Calculated properties

Formula	Symmetry	System	Theory	Remark	Result	experimental value
trigonal Ti2ULi6N6	#162	-	r²SCAN	-	magnetic moment per atom 0.0 μB per atom	-
ZnRh2Te4	Fd-3m	at 300 K	r2SCAN+rVV10	-	lattice thermal conductivity 9.9 W m-1 K-1; lattice thermal conductivity κ_pure of isotopically pure material 10 W m-1 K-1; lattice thermal conductivity κL for 100 nm grains 4.4 W m-1 K-1; thermal diffusivity of the lattice 6.3 mm²/s; ρc_v 1.59 MJ/(m³ K); anharmonic linewidth/frequency (heat-capacity-weighted, %) 0.56	-
Mg4Rh7Ge6	Im-3m	-	r²SCAN	metallic, and in good metals electrons carry most of the heat	ratio of bulk to shear moduli (K/G) 2.46; compressional wave velocity 5.34 km s⁻¹; S-wave velocity VS 2.74 km s⁻¹; average sound velocity 3.07 km s⁻¹; Debye temperature θD 367 K; κph,min 0.97 W m-1 K-1	-
Y2BiO2(001) [I4/mmm] with a Pd(100) [Fm-3m] overlayer	-	-	r2SCAN+rVV10	-	ideal work of separation 3.74 J/m²; minimum interfacial distance 3.04 Å; work function difference (Pd minus Y2BiO2) 1.15 eV	-
2H-copper(I) aluminate	#194	Cu antisite on the Al site (Cu_Al)	r2SCAN with HSE06 band edges	further charges may be stable	relaxation energy for electron capture in charge state 0 0.35 eV; average vibrational quantum for electron capture by a centre of charge 0 62 meV; Huang–Rhys factor (lower bound) for electron capture in the 0 charge state 5.6	-
triclinic HfMg4Ge3O12	#2	-	WC	doubtful: it includes the strain energy of another functional's geometry	enthalpy of formation -2.4 eV/atom	-
orthorhombic PdMg2La	#63	-	r²SCAN	-	energy below which phonons contribute half of the electrical resistivity at 77 K 9.0 meV	-
triclinic C26H22CuN4O10	#2	-	HSE	-	size of the largest magnetic moment inside any copper atomic sphere 0.75 μ_B	-
Sb2AsS2(20-1) [C2/m]/Sb2Te3(0001) [R-3m] heterointerface	-	-	r2SCAN+rVV10 with HSE06 band edges	-	VBO (Sb2AsS2 − Sb2Te3) 0.400 eV; CBO (Sb2AsS2 − Sb2Te3) 0.795 eV	-
ScTi2GaC	P4/mmm	-	r²SCAN	-	reflectivity for light of wavelength 450 nm 57 %; reflectivity for light of wavelength 550 nm 50 %; reflectivity for light of wavelength 633 nm 49 %; reflectivity for light of wavelength 650 nm 49 %	-
zinc blende SiGe	-	vacancy-Sb pair (V_Ge–Sb_Si), atomically ordered alloy	r²SCAN	Sb_Si–v_Ge(0) can rearrange into a lower defect; Sb_Si–v_Ge(-1) can rearrange into a lower defect; Sb_Si–v_Ge can rearrange into a lower defect	acceptor ionization energy (0/−) 0.06 eV	-
Fe3Co	P4/mmm	-	r2SCAN + spin-orbit coupling	-	magnetic anisotropy constant K 0.34 MJ/m³; E_MAE 0.024 meV per magnetic atom; magnetocrystalline anisotropy field μ₀H_A 0.34 T; magnetic hardness parameter κ 0.26; upper limit of the energy product 587 kJ/m³; spin magnetization 2.49 T	Fe3Co (phase not stated): saturation magnetisation = 2.504 T (298 K)